DFT results

At the HSE06, without spin-orbit coupling level, α-B₂O₃ (wavelength: 248, thickness: 2000, diameter: 50, bias: 3, gap: HSE06, bands: semilocal, hole mobility: 0.31) (remark: with an input set by hand) shows a computed band gap energy Eg of the photodiode material of 8.46 eV.